DFT results

Formula	Space group	Case	experiment	Method	Remark	Result
half-Heusler BiNiMg	-	-	-	DFT (PBEsol)	-	elastic constant C44 36.85 GPa; Poisson's ratio (Hill average) 0.281; longitudinal speed of sound in a polycrystal 3.955 km/s; transverse speed of sound in a polycrystal 2.181 km/s; elastic Debye temperature 268.2 K
Na2NiMnO4	P2/c	-	-	r2SCAN+U	the magnetic order is undecided	net magnetic moment 0.12 μB/atom
PdCs2Te2	#71	-	-	DFT (PBEsol)	-	strongest Raman line above 50 cm⁻¹ 146 cm⁻¹; scattering efficiency of the strongest Raman line above 50 cm⁻¹ 1675.1 10⁻⁹ per cm and steradian; scattering efficiency of all the Raman lines above 50 cm⁻¹, longitudinal ones aside 3247.5 10⁻⁹ per cm and steradian; share of the strongest Raman line in the spectrum's area 52 %; highest vibration at Γ, without the longitudinal shift 200 cm⁻¹
ScKS2	#166	-	-	r2SCAN, of the electrons alone, at long wavelengths	-	refractive index 2.258; birefringence 0.365
FeLi2KF6	#146	-	-	r2SCAN+U	-	formation energy -2.93 eV/atom
TiHf2CN2	#156	F-for-C substitution, 1 in 4	-	PET-MAD-S 1.6 (machine-learned potential)	-	substitution energy -1.34 eV
Nb2O5	Pmm2	+0.8% biaxial strain in the (010) plane	unstrained Nb2O5 (phase not stated): density = 4.5 g/cm³	DFT (PBEsol)	-	lattice constant a 3.838 Å; lattice constant b 7.277 Å; lattice constant c 6.234 Å; density 5.071 g/cm³; mean distance to the nearest neighbour 1.922 Å; shortest distance from O to its first shell of neighbours 1.885 Å
CaCN2	#166	+1.5% biaxial strain in the (0001) plane, other dimensions held	-	WC	-	lowest optical phonon at the zone centre (negative if imaginary) 245.1 cm⁻¹